Simulation summary

aluminium niobate (No. 119); r2SCAN; volume of the unit cell 136.8 Å³; number of formula units Z 2
ZnCaAsI (No. 25); PBE+SOC; unit cell volume 144.2 Å³; number of atoms in the cell 4
Ba4SiGe3O12 (P1); MACE-MPA-0 (machine-learned potential); unit-cell volume 351.0 Å³; number of formula units Z 1
GaIn3K4S8 (No. 1); PBEsol; unit cell volume 434.8 Å³; number of atoms in the cell 16; volume per atom 27.18 Å³